SrNi3Ge2 (C2/m) by r²SCAN -> real part of the dielectric function at 633 nm -5.1, ε″(633 nm) 11
AuNbS2 (P63/mmc) by r²SCAN -> real part of the dielectric function at 633 nm 10, ε″(633 nm) 12
Zr3Ru4Ga (P4/mmm) by r²SCAN -> real part of the dielectric function at 633 nm 11, ε″(633 nm) 22
In2Sn5Bi2 (C2/m) by r2SCAN+rVV10 -> real part of the dielectric function at 633 nm -31, ε″(633 nm) 32
HfRhZnAl (F-43m) by r²SCAN -> real part of the dielectric function at 633 nm -0.41, ε″(633 nm) 15
Ti3NbAl3 (P63/m) by r²SCAN -> real part of the dielectric function at 633 nm 0.23, ε″(633 nm) 25
Ca3Al2Sn2 (Immm) by r²SCAN -> real part of the dielectric function at 633 nm 13, ε″(633 nm) 18
ScTi2GaC (P4/mmm) by r²SCAN -> real part of the dielectric function at 633 nm 17, ε″(633 nm) 21